Computed values

CaZrF6 (Cmme) was studied in MS1, where its unit-cell volume equals 418.6 Å³ and its number of atoms in the cell equals 32. rock-salt SnS was studied in GGA-PBE, where its cell volume V (Z = 4) equals 200.0 Å³. Ta2Fe3Co (P63/mmc) was studied in MACE-MPA-0 (machine-learned potential), where its unit cell volume equals 156.6 Å³ and its number of formula units Z equals 2. Within MACE-MPA-0 (machine-learned potential), h-ZrRuP (P-62m) is found to have a unit-cell volume of 138.3 Å³ and a number of formula units Z of 3. ordered CdSe0.5Te0.5 (P-4m2) was studied in r²SCAN, where its conventional cell volume equals 128.0 Å³ and its number of atoms in the cell equals 4. Within GGA-PBE, Na3ScF2Br4 (I4/mmm) is found to have a conventional cell volume (20 atoms) of 720.8 Å³. GeF2 (P212121) was studied in rev-vdW-DF2, where its unit cell volume equals 189.0 Å³, its number of atoms in the cell equals 12 and its volume per atom equals 15.75 Å³. ordered PbS0.5Se0.5 (P-4m2) was studied in HSE12, where its unit-cell volume (8 atoms) equals 303.8 Å³. Within r²SCAN, Sr7Pb2Nb2N6 (C2) is found to have a unit-cell volume of 806.8 Å³ and a number of formula units Z of 2. Within r²SCAN, CaNbN2 (R-3m) is found to have a cell volume (hexagonal axes) of 145.2 Å³ and a number of atoms in the cell of 12. V4C2PS (P-6m2) was studied in GGA-PBEsol, where its unit-cell volume equals 86.65 Å³ and its number of atoms in the cell equals 8. RbH2SeI (Pmma) was studied in r2SCAN+rVV10, where its volume of the conventional unit cell (10 atoms) equals 312.5 Å³. LiBa2MgAs2 (Ibam) was studied in r²SCAN, where its volume of the unit cell (Z = 4) equals 645.1 Å³. CsNa2Ag3P2 (C2/m) was studied in r²SCAN, where its unit cell volume (Z = 2) equals 395.6 Å³. AgMgBeAlTe4 (Pc) was studied in r2SCAN+rVV10, where its unit cell volume (16 atoms) equals 461.1 Å³ and its volume per atom equals 28.82 Å³. Within vdW-DF, SiC3 (Imm2) is found to have a volume of the unit cell (16 atoms) of 135.4 Å³ and a volume per atom of 8.466 Å³.